Q: What does MACE-MPA-0 (machine-learned potential) give for Ni2In2Bi intermetallic [P3m1, trigonal]?
A: The lowest ω_opt(Γ) (< 0 if imaginary) is 43.31 cm^-1.

Task: estimate the r2SCAN meta-GGA result for the barium calcium selenide Ba4CaSe5 [R-3m, rhombohedral] (+1.12% [0001]/[1-100] shear strain).
Answer: lowest ω_opt(Γ) (< 0 if imaginary) 40.52 cm^-1